Calculated properties

Task: estimate the DFT (r2SCAN) result for La6Zn5Bi (Cmmm).
Answer: unit cell volume (Z = 2) 666.2 Å³ and volume per atom 27.76 Å³

Q: What does OFR2 give for the Ir-Au compound IrAu7 (Fm-3m)?
A: The volume of the conventional unit cell is 534.6 Å³ and the number of formula units Z is 4.

Task: estimate the DFT-PBEsol result for the Y-Ni-Ag compound Y3Ni2Ag3 (P-62m).
Answer: volume of the conventional unit cell (Z = 1) 156.7 Å³

Q: What does DFT-PBEsol give for In5P2AsN2 (R3m)?
A: The unit cell volume (hexagonal axes, Z = 3) is 648.7 Å³.